r2SCAN gives Cs2K4Zn2O5 (C2/m, monoclinic) an electron effective mass of 0.45 electron masses.

LDA+SOC gives Mn6NiAs2 (P-62m, hexagonal) (remark: doubtful) a density of states within about 0.2 eV of the Fermi level of 1.071 states/eV per atom, a largest spin moment on one atom of 2.742 μB and a largest orbital moment on one atom, in size of 0.023 μB.

r2SCAN+D3(BJ) predicts that NbSn2SSe5 (P3m1, trigonal) (at p = 6 GPa) has a volume of 21.5 Å³ per atom.

HSE06 predicts that WMo2Te4Se2 (P3m1, trigonal) has a calculated band gap of 0.46 eV.

r2SCAN+U gives Ni2HfSnO6 (R3, rhombohedral) a sizes of spin moments (with spin-orbit coupling, Ni) of 1.68 μB.

r2SCAN+U predicts that Na2CuScF7 (Pnma) has an energy above hull of 10 meV/atom and a density of 3.47 g/cm³.

r2SCAN predicts that a (100)-oriented Ca4YSe5 surface (I4/mmm, tetragonal) (thickness t = 8.2 Å) has a work function of 2.41 eV.

r2SCAN+rVV10 gives TlBiI4 (C2/c) a formation energy of -0.55 eV per atom.

PBEsol predicts that SrRhF6 (R-3, rhombohedral) has an elastic constant C13 of 4.88 GPa, an elastic constant C33 of 25.20 GPa, an elastic constant C44 of 16.66 GPa, a largest spin moment on one atom of 0.592 μB, a Poisson's ratio (Hill average) of -0.077 and a longitudinal speed of sound in a polycrystal of 2.039 km/s.

r2SCAN predicts that Fe2Co (P-3m1, trigonal) has a shear modulus of 104 GPa, a Young's modulus of 265 GPa, a Poisson ratio of 0.28, a density of 8.24 g/cm³, a hydrostatic bulk modulus of 197 GPa and a universal anisotropy index of 0.51.

r2SCAN gives a (001)-oriented LiSc2O3 surface (Immm, orthorhombic) a surface energy of 1.14 J/m².

r2SCAN with HSE06 band edges gives a H interstitial defect in two-layer pseudowollastonite (CaSiO3) a transition level above valence band (+1/-1) of 4.24 eV and a transition level below conduction band (+1/-1) of 2.30 eV.